Within DFT-r2SCAN, FrK2NbO4 (I-42m) is found to have a mean atomic volume of 22.0 A^3/atom.
Within DFT-r2SCAN, Ba₆V₄SeS₁₅ (#160) is found to have a mean atomic volume of 26.5 A^3/atom.